GdHg3 (P63/mmc)
functional: DFT-PBEsol
ρ: 13.71 g/cm3
E$_{compound}$ − E$_{competing}$ phases: -40 meV per atom
N(E$_{F}$): 0.65 per eV per atom